Simulation summary

With r2SCAN+U, we obtain for KFeAlF6 in C2/c an EFG Vzz (K) of -1.60 ×10²¹ V/m², a K-site field-gradient asymmetry parameter of 0.15, an absolute value of eQV_zz/h at the potassium nucleus of 2.33 MHz, a highest-frequency K NQR line of 1.17 MHz, an EFG Vzz (Fe) of 17.9 ×10²¹ V/m² and a Fe-site field-gradient asymmetry parameter of 0.61.
Calculations on Al2Ir2MnTi2Mg in P-4m2 with DFT (r2SCAN) yield a Mn-site field-gradient asymmetry parameter of 0.00, an absolute value of eQV_zz/h at the manganese nucleus of 1.32 MHz, a highest-frequency Mn NQR line of 0.396 MHz, an EFG Vzz (Al) of 0.32 ×10²¹ V/m², an Al-site field-gradient asymmetry parameter of 0.36 and an absolute value of eQV_zz/h at the aluminum nucleus of 1.15 MHz.
Calculations on a (110)-oriented surface of PdFe2Ti3 in P4/mmm (8.1 Å thick film) with DFT (r2SCAN) yield a density of states within about 0.2 eV of the Fermi energy of 0.751 states/eV per atom.
Calculations on KNa3Cu4S4 in C2/m with DFT (r2SCAN) yield an average electron effective mass of 0.17 m0.